Simulation summary

When HgTaO₃ [P4̄n2] is calculated with r2SCAN, the total magnetic moment per formula unit is 0.00 μB.
When TlMgBr₃ [Pnma] is calculated with r2SCAN+rVV10, the total magnetic moment per formula unit is 0.00 μB.
We ran r2SCAN on Zr3Tl2B4 [P-3m1] and found that its total magnetic moment per formula unit is 0.74 μB.
We ran r2SCAN on VRu₈Si₇ [Pm3̄m] and found that its total magnetic moment per formula unit is 0.00 μB.